Calculated properties

At the r2SCAN meta-GGA level, Sc3ZrAl4 [Pmma] shows a plasma frequency of 2.59 eV, a rms Fermi velocity of 2.92 ×10⁵ m/s, a resistivity times mean free path of 22.9 ×10⁻¹⁶ Ω m², a lowest plasma frequency of 2.09 eV, a highest plasma frequency of 3.02 eV and a resistivity times mean free path along best axis of 16.6 ×10⁻¹⁶ Ω m².
According to r2SCAN meta-GGA, Zr2Co3Ge2 [R3m] has a plasma frequency of 1.79 eV, a rms Fermi velocity of 1.74 ×10⁵ m/s, a resistivity times mean free path of 28.1 ×10⁻¹⁶ Ω m², a lowest plasma frequency of 1.66 eV, a highest plasma frequency of 1.85 eV and a resistivity times mean free path along best axis of 26.4 ×10⁻¹⁶ Ω m².
According to r2SCAN meta-GGA, BaMgIrZn<sub>2</sub> [P4/mmm] has a plasma frequency of 4.39 eV, a rms Fermi velocity of 5.79 ×10⁵ m/s, a resistivity times mean free path of 16.7 ×10⁻¹⁶ Ω m², a lowest plasma frequency of 4.31 eV, a highest plasma frequency of 4.42 eV and a resistivity times mean free path along best axis of 16.5 ×10⁻¹⁶ Ω m².
According to r2SCAN meta-GGA, NiZn<sub>2</sub> [Cmcm] has a plasma frequency of 6.34 eV, a rms Fermi velocity of 7.60 ×10⁵ m/s, a resistivity times mean free path of 10.1 ×10⁻¹⁶ Ω m², a lowest plasma frequency of 5.04 eV, a highest plasma frequency of 7.77 eV and a resistivity times mean free path along best axis of 6.90 ×10⁻¹⁶ Ω m².
At the r2SCAN meta-GGA level, Pt<sub>3</sub>B<sub>2</sub> [R-3c] shows a plasma frequency of 4.95 eV, a rms Fermi velocity of 9.49 ×10⁵ m/s, a resistivity times mean free path of 19.7 ×10⁻¹⁶ Ω m², a lowest plasma frequency of 4.95 eV, a highest plasma frequency of 4.97 eV and a resistivity times mean free path along best axis of 17.8 ×10⁻¹⁶ Ω m².
According to r2SCAN meta-GGA, BaFeN2 [C2/c] has a plasma frequency of 0.89 eV, a rms Fermi velocity of 1.39 ×10⁵ m/s, a resistivity times mean free path of 105 ×10⁻¹⁶ Ω m², a lowest plasma frequency of 0.35 eV, a highest plasma frequency of 1.33 eV and a resistivity times mean free path along best axis of 49.9 ×10⁻¹⁶ Ω m².
At the r2SCAN meta-GGA level, Ca<sub>2</sub>MgCu<sub>2</sub> [Immm] shows a plasma frequency of 5.29 eV, a rms Fermi velocity of 6.32 ×10⁵ m/s, a resistivity times mean free path of 12.0 ×10⁻¹⁶ Ω m², a lowest plasma frequency of 4.68 eV, a highest plasma frequency of 5.57 eV and a resistivity times mean free path along best axis of 10.8 ×10⁻¹⁶ Ω m².
At the r2SCAN meta-GGA level, LiMgPdSn-type MnFeNiGa shows a plasma frequency of 3.74 eV, a rms Fermi velocity of 3.70 ×10⁵ m/s, a resistivity times mean free path of 15.3 ×10⁻¹⁶ Ω m² and a spin polarisation of current of 55 %.
At the r2SCAN+rVV10 level, RbV<sub>3</sub>Sb<sub>5</sub> [P6/mmm] shows a plasma frequency of 2.48 eV, a rms Fermi velocity of 4.36 ×10⁵ m/s, a resistivity times mean free path of 36.2 ×10⁻¹⁶ Ω m², a lowest plasma frequency of 0.74 eV, a highest plasma frequency of 2.99 eV and a resistivity times mean free path along best axis of 24.9 ×10⁻¹⁶ Ω m².
At the r2SCAN meta-GGA level, CaPt3Al5 [Cmcm] shows a plasma frequency of 4.42 eV, a rms Fermi velocity of 6.14 ×10⁵ m/s, a resistivity times mean free path of 17.0 ×10⁻¹⁶ Ω m², a lowest plasma frequency of 2.68 eV, a highest plasma frequency of 5.56 eV and a resistivity times mean free path along best axis of 11.7 ×10⁻¹⁶ Ω m².
At the r2SCAN meta-GGA level, Fe3RuRh12 [P4/mmm] shows a plasma frequency of 4.48 eV, a rms Fermi velocity of 3.57 ×10⁵ m/s, a resistivity times mean free path of 9.57 ×10⁻¹⁶ Ω m², a lowest plasma frequency of 3.24 eV, a highest plasma frequency of 4.98 eV and a resistivity times mean free path along best axis of 7.77 ×10⁻¹⁶ Ω m².
According to r2SCAN meta-GGA, YPt<sub>3</sub>Zn<sub>2</sub> [P6/mmm] has a plasma frequency of 4.90 eV, a rms Fermi velocity of 5.97 ×10⁵ m/s, a resistivity times mean free path of 13.9 ×10⁻¹⁶ Ω m², a lowest plasma frequency of 3.74 eV, a highest plasma frequency of 6.64 eV and a resistivity times mean free path along best axis of 8.93 ×10⁻¹⁶ Ω m².
According to r2SCAN meta-GGA, NiRh<sub>2</sub>Pt [I-4m2] has a plasma frequency of 5.40 eV, a rms Fermi velocity of 3.52 ×10⁵ m/s, a resistivity times mean free path of 7.06 ×10⁻¹⁶ Ω m², a lowest plasma frequency of 4.43 eV, a highest plasma frequency of 5.82 eV and a resistivity times mean free path along best axis of 6.39 ×10⁻¹⁶ Ω m².
According to r2SCAN meta-GGA, MgMn<sub>2</sub>Pd<sub>9</sub> [P4/mmm] has a plasma frequency of 4.26 eV, a rms Fermi velocity of 3.40 ×10⁵ m/s, a resistivity times mean free path of 11.4 ×10⁻¹⁶ Ω m², a lowest plasma frequency of 3.49 eV, a highest plasma frequency of 4.60 eV and a resistivity times mean free path along best axis of 9.82 ×10⁻¹⁶ Ω m².
According to r2SCAN meta-GGA, ScTa2Ru2 [Cmcm] has a plasma frequency of 3.42 eV, a rms Fermi velocity of 4.61 ×10⁵ m/s, a resistivity times mean free path of 21.4 ×10⁻¹⁶ Ω m², a lowest plasma frequency of 2.54 eV, a highest plasma frequency of 4.10 eV and a resistivity times mean free path along best axis of 15.9 ×10⁻¹⁶ Ω m².
According to r2SCAN meta-GGA, Ba<sub>2</sub>Pd<sub>6</sub>AgB [R-3m] has a plasma frequency of 2.65 eV, a rms Fermi velocity of 5.08 ×10⁵ m/s, a resistivity times mean free path of 37.5 ×10⁻¹⁶ Ω m², a lowest plasma frequency of 2.52 eV, a highest plasma frequency of 2.72 eV and a resistivity times mean free path along best axis of 37.4 ×10⁻¹⁶ Ω m².
According to r2SCAN meta-GGA, Sr<sub>2</sub>Pd<sub>3</sub>P<sub>3</sub> [Immm] has a plasma frequency of 3.09 eV, a rms Fermi velocity of 5.22 ×10⁵ m/s, a resistivity times mean free path of 28.2 ×10⁻¹⁶ Ω m², a lowest plasma frequency of 1.86 eV, a highest plasma frequency of 3.70 eV and a resistivity times mean free path along best axis of 21.0 ×10⁻¹⁶ Ω m².
According to r2SCAN meta-GGA, NbVMo<sub>4</sub> [P4/mmm] has a plasma frequency of 6.43 eV, a rms Fermi velocity of 7.25 ×10⁵ m/s, a resistivity times mean free path of 9.84 ×10⁻¹⁶ Ω m², a lowest plasma frequency of 5.56 eV, a highest plasma frequency of 6.82 eV and a resistivity times mean free path along best axis of 8.89 ×10⁻¹⁶ Ω m².
According to r2SCAN meta-GGA, LaRhCuP<sub>2</sub> [I-4m2] has a plasma frequency of 3.82 eV, a rms Fermi velocity of 5.56 ×10⁵ m/s, a resistivity times mean free path of 19.0 ×10⁻¹⁶ Ω m², a lowest plasma frequency of 3.63 eV, a highest plasma frequency of 4.18 eV and a resistivity times mean free path along best axis of 16.0 ×10⁻¹⁶ Ω m².
According to r2SCAN meta-GGA, LaCoN3 [Cmmm] has a plasma frequency of 1.72 eV, a rms Fermi velocity of 2.75 ×10⁵ m/s, a resistivity times mean free path of 53.0 ×10⁻¹⁶ Ω m², a lowest plasma frequency of 1.13 eV, a highest plasma frequency of 2.43 eV and a resistivity times mean free path along best axis of 32.1 ×10⁻¹⁶ Ω m².
According to r2SCAN meta-GGA, Pd<sub>4</sub>Al<sub>3</sub> [R-3] has a plasma frequency of 5.87 eV, a rms Fermi velocity of 7.22 ×10⁵ m/s, a resistivity times mean free path of 10.8 ×10⁻¹⁶ Ω m², a lowest plasma frequency of 5.56 eV, a highest plasma frequency of 6.02 eV and a resistivity times mean free path along best axis of 10.5 ×10⁻¹⁶ Ω m².
According to r2SCAN meta-GGA, YAgZnIn [F-43m] has a plasma frequency of 5.70 eV, a rms Fermi velocity of 9.52 ×10⁵ m/s and a resistivity times mean free path of 14.6 ×10⁻¹⁶ Ω m².
According to r2SCAN meta-GGA, Ca<sub>2</sub>LaCo<sub>4</sub>Ga<sub>2</sub> [C2/m] has a plasma frequency of 2.97 eV, a rms Fermi velocity of 3.53 ×10⁵ m/s, a resistivity times mean free path of 23.3 ×10⁻¹⁶ Ω m², a lowest plasma frequency of 1.93 eV, a highest plasma frequency of 3.97 eV and a resistivity times mean free path along best axis of 14.3 ×10⁻¹⁶ Ω m².
According to r2SCAN meta-GGA, CuNi<sub>2</sub>S<sub>3</sub> [Fdd2] has a plasma frequency of 2.72 eV, a rms Fermi velocity of 2.73 ×10⁵ m/s, a resistivity times mean free path of 21.0 ×10⁻¹⁶ Ω m², a lowest plasma frequency of 1.98 eV, a highest plasma frequency of 3.44 eV and a resistivity times mean free path along best axis of 15.6 ×10⁻¹⁶ Ω m².